First-principles data

| Formula | Symmetry | Method | Result | experimental value |
|---|---|---|---|---|
| VFeRh2 | P4/mmm, tetragonal | r2SCAN meta-GGA | energy above hull 0.0 meV/atom; cohesive energy 5.40 eV/atom; states at Fermi level 0.72 per eV per atom; unenhanced Sommerfeld coefficient 6.80 mJ/(mol K²); density 9.75 g/cm³ | - |
| RhPdZn2 | Fm-3m, cubic | r2SCAN meta-GGA | energy above hull 7 meV/atom; cohesive energy 3.68 eV/atom; states at Fermi level 0.24 per eV per atom; unenhanced Sommerfeld coefficient 2.24 mJ/(mol K²); density 10.43 g/cm³ | - |
| Rh2VGe | I4/mmm, tetragonal | r2SCAN meta-GGA | energy above hull 0.0 meV/atom; cohesive energy 5.40 eV/atom; states at Fermi level 0.39 per eV per atom; unenhanced Sommerfeld coefficient 3.72 mJ/(mol K²); density 10.01 g/cm³ | - |
| Sc2PdCu2 | I4/mmm, tetragonal | r2SCAN meta-GGA | energy above hull 12 meV/atom; cohesive energy 4.49 eV/atom; states at Fermi level 0.40 per eV per atom; unenhanced Sommerfeld coefficient 4.75 mJ/(mol K²); density 6.68 g/cm³ | - |
| SrCdBi2 | I4/mmm, tetragonal | r2SCAN+rVV10 | energy above hull 0.0 meV/atom; cohesive energy 2.69 eV/atom; states at Fermi level 0.19 per eV per atom; unenhanced Sommerfeld coefficient 1.84 mJ/(mol K²); density 8.29 g/cm³; formation energy with spin-orbit coupling -0.585 eV/atom | density 8.35 g/cm³ (SrZnBi2 type, single crystal, X-ray density, X-ray diffraction) |
| La2CuIn | Fm-3m, cubic | r2SCAN meta-GGA | energy above hull 109 meV/atom; cohesive energy 3.86 eV/atom; states at Fermi level 0.88 per eV per atom; unenhanced Sommerfeld coefficient 8.32 mJ/(mol K²); density 6.67 g/cm³ | - |
| HfZnAl4 | Cmmm, orthorhombic | r2SCAN meta-GGA | energy above hull 90 meV/atom; cohesive energy 3.90 eV/atom; states at Fermi level 0.35 per eV per atom; unenhanced Sommerfeld coefficient 4.98 mJ/(mol K²); density 5.92 g/cm³; formation energy with spin-orbit coupling -0.203 eV/atom | - |
| Cr6MnFe | P4/mmm, tetragonal | r2SCAN meta-GGA | energy above hull 124 meV/atom; cohesive energy 3.48 eV/atom; states at Fermi level 0.36 per eV per atom; unenhanced Sommerfeld coefficient 6.80 mJ/(mol K²); density 6.86 g/cm³ | - |
| YPd14Bi | P4/mmm | r2SCAN meta-GGA | energy above hull 27 meV/atom; cohesive energy 4.26 eV/atom; states at Fermi level 1.03 per eV per atom; unenhanced Sommerfeld coefficient 39.0 mJ/(mol K²); density 11.58 g/cm³; formation energy with spin-orbit coupling -0.257 eV/atom | - |
| SrMgBi2 | I4/mmm, tetragonal | r2SCAN+rVV10 | energy above hull 12 meV/atom; cohesive energy 2.94 eV/atom; states at Fermi level 0.20 per eV per atom; unenhanced Sommerfeld coefficient 1.92 mJ/(mol K²); density 6.98 g/cm³; formation energy with spin-orbit coupling -0.717 eV/atom | - |
| SrRhPdSn2 | P4/nmm, tetragonal | r2SCAN meta-GGA | energy above hull 3 meV/atom; cohesive energy 4.28 eV/atom; states at Fermi level 0.53 per eV per atom; unenhanced Sommerfeld coefficient 6.25 mJ/(mol K²); density 7.79 g/cm³; formation energy with spin-orbit coupling -0.706 eV/atom | - |
| MgZn14Ga | Amm2 | r2SCAN meta-GGA | energy above hull 50 meV/atom; cohesive energy 1.56 eV/atom; states at Fermi level 0.23 per eV per atom; unenhanced Sommerfeld coefficient 8.6 mJ/(mol K²); density 7.03 g/cm³ | - |
| V5Mo4Mn | P4/mmm, tetragonal | r2SCAN meta-GGA | energy above hull 22 meV/atom; cohesive energy 5.04 eV/atom; states at Fermi level 0.62 per eV per atom; unenhanced Sommerfeld coefficient 14.7 mJ/(mol K²); density 8.14 g/cm³ | - |
| AgAuSn | R-3m, rhombohedral | r2SCAN meta-GGA | energy above hull 75 meV/atom; cohesive energy 3.20 eV/atom; states at Fermi level 0.28 per eV per atom; unenhanced Sommerfeld coefficient 2.01 mJ/(mol K²); density 10.78 g/cm³; formation energy with spin-orbit coupling -0.019 eV/atom | - |
| eta-carbide-type Ti4Ni2O | - | r2SCAN meta-GGA | energy above hull 0.0 meV/atom; cohesive energy 5.56 eV/atom; states at Fermi level 0.64 per eV per atom; unenhanced Sommerfeld coefficient 10.57 mJ/(mol K²); density 6.01 g/cm³ | - |
| Rb2SrZn3F12 | R-3m, rhombohedral | r2SCAN meta-GGA | energy above hull 19 meV/atom; cohesive energy 3.72 eV/atom; states at Fermi level 0.23 per eV per atom; unenhanced Sommerfeld coefficient 9.7 mJ/(mol K²); density 4.17 g/cm³ | - |
| Pd2AuBi | Fm-3m, cubic | r2SCAN meta-GGA | energy above hull 25 meV/atom; cohesive energy 3.67 eV/atom; states at Fermi level 0.33 per eV per atom; unenhanced Sommerfeld coefficient 3.12 mJ/(mol K²); density 14.1 g/cm³; formation energy with spin-orbit coupling -0.125 eV/atom | - |
| Sc7In3 | Immm, orthorhombic | r2SCAN meta-GGA | energy above hull 15 meV/atom; cohesive energy 3.96 eV/atom; states at Fermi level 0.57 per eV per atom; unenhanced Sommerfeld coefficient 13.5 mJ/(mol K²); density 4.72 g/cm³ | - |
| CuPt-type PdAg | - | r2SCAN meta-GGA | energy above hull 0.0 meV/atom; cohesive energy 3.56 eV/atom; states at Fermi level 0.48 per eV per atom; unenhanced Sommerfeld coefficient 2.28 mJ/(mol K²); density 11.15 g/cm³ | - |
| Y3Ru4Al12 | P6_3/mmc, hexagonal | r2SCAN meta-GGA | energy above hull 0.0 meV/atom; cohesive energy 4.96 eV/atom; states at Fermi level 0.39 per eV per atom; unenhanced Sommerfeld coefficient 17.5 mJ/(mol K²); density 5.21 g/cm³ | - |
| hcp technetium (Tc) | P6_3/mmc, hexagonal | r2SCAN meta-GGA | energy above hull 0.0 meV/atom; cohesive energy 6.26 eV/atom; states at Fermi level 0.90 per eV per atom; unenhanced Sommerfeld coefficient 2.12 mJ/(mol K²); density 11.45 g/cm³ | cohesive energy 677 kJ/mol (enthalpy of atomization at 298 K), Sommerfeld coefficient 4.84 mJ/(mol K²), density 11.5 g/cm³ (hex) |
| K2AgU3Se8 | Cm, monoclinic | r2SCAN+rVV10 | energy above hull 63 meV/atom; cohesive energy 4.51 eV/atom; states at Fermi level 0.11 per eV per atom; unenhanced Sommerfeld coefficient 3.6 mJ/(mol K²); density 5.64 g/cm³; formation energy with spin-orbit coupling -1.338 eV/atom | - |
| Gd3Mg2Au3In | Amm2, orthorhombic | r2SCAN meta-GGA | energy above hull 0.0 meV/atom; cohesive energy 3.88 eV/atom; states at Fermi level 0.63 per eV per atom; unenhanced Sommerfeld coefficient 13.32 mJ/(mol K²); density 9.79 g/cm³; formation energy with spin-orbit coupling -0.782 eV/atom | - |
| YBi2O4Se | P4/mmm, tetragonal | r2SCAN meta-GGA | energy above hull 45 meV/atom; cohesive energy 4.73 eV/atom; states at Fermi level 0.20 per eV per atom; unenhanced Sommerfeld coefficient 3.76 mJ/(mol K²); density 7.90 g/cm³; formation energy with spin-orbit coupling -1.805 eV/atom | - |
| ScAgAuAl | F-43m | r2SCAN meta-GGA | energy above hull 62 meV/atom; cohesive energy 4.03 eV/atom; states at Fermi level 0.37 per eV per atom; unenhanced Sommerfeld coefficient 3.52 mJ/(mol K²); density 8.93 g/cm³; formation energy with spin-orbit coupling -0.573 eV/atom | - |
| hexagonal MnNiGa | - | r2SCAN meta-GGA | energy above hull 0.0 meV/atom; cohesive energy 3.94 eV/atom; states at Fermi level 0.39 per eV per atom; unenhanced Sommerfeld coefficient 2.76 mJ/(mol K²); density 7.83 g/cm³ | - |
| Sc6Mg2ON | Fm-3m | r2SCAN meta-GGA | energy above hull 0.0 meV/atom; cohesive energy 4.65 eV/atom; states at Fermi level 0.39 per eV per atom; unenhanced Sommerfeld coefficient 9.1 mJ/(mol K²); density 3.18 g/cm³ | - |
| V2CuSb3 | P-4m2 | r2SCAN meta-GGA | energy above hull 123 meV/atom; cohesive energy 3.55 eV/atom; states at Fermi level 0.23 per eV per atom; unenhanced Sommerfeld coefficient 3.18 mJ/(mol K²); density 7.96 g/cm³; formation energy with spin-orbit coupling -0.066 eV/atom | - |
| Y2CuAu | Fm-3m, cubic | r2SCAN meta-GGA | energy above hull 32 meV/atom; cohesive energy 4.46 eV/atom; states at Fermi level 0.52 per eV per atom; unenhanced Sommerfeld coefficient 4.92 mJ/(mol K²); density 8.27 g/cm³; formation energy with spin-orbit coupling -0.589 eV/atom | - |
| TiTa2Ru | I4/mmm, tetragonal | r2SCAN meta-GGA | energy above hull 58 meV/atom; cohesive energy 7.09 eV/atom; states at Fermi level 0.62 per eV per atom; unenhanced Sommerfeld coefficient 5.80 mJ/(mol K²); density 12.95 g/cm³; formation energy with spin-orbit coupling -0.372 eV/atom | - |
| Sr2UTiS6 | C2/m, monoclinic | r2SCAN meta-GGA | energy above hull 69 meV/atom; cohesive energy 5.08 eV/atom; states at Fermi level 0.21 per eV per atom; unenhanced Sommerfeld coefficient 5.0 mJ/(mol K²); density 4.51 g/cm³; formation energy with spin-orbit coupling -1.938 eV/atom | - |
| Zr4AuInN2 | P-6m2, hexagonal | r2SCAN meta-GGA | energy above hull 55 meV/atom; cohesive energy 5.99 eV/atom; states at Fermi level 0.41 per eV per atom; unenhanced Sommerfeld coefficient 7.68 mJ/(mol K²); density 8.60 g/cm³; formation energy with spin-orbit coupling -1.227 eV/atom | - |